Calculated properties

| formula | symmetry | case | functional | remark | mean electron effective mass [m_e] | lab value |
|---|---|---|---|---|---|---|
| rock-salt SrSe | Fm-3m | - | optB86b-vdW | - | 0.38 | - |
| ZrSiC$_{2}$ | P3m1 | +1.2% [11$\bar{2}$0] uniaxial strain | PBEsol | doubtful | 0.26 | - |
| rhombohedral Al4C3 | R-3m | at 10 GPa | PBEsol | - | 0.34 | - |
| Cu2O | Pn-3m | -1.5% biaxial strain in the (001) plane | rev-vdW-DF2 | - | 0.94 | unstrained Cu2O (cuprite, Pn-3m): electron mass 0.99 m_e (polaron mass, before polaron correction) |